First-principles data

Ga solute in Cu under +0.4 GPa at T = 550 °C by VASP (PBE) (remark: positive pressure is hydrostatic tension) -> solute-vacancy binding energy 0.128 eV, exchange barrier 0.469 eV, log10 of the solute's D in cm²/s -12.52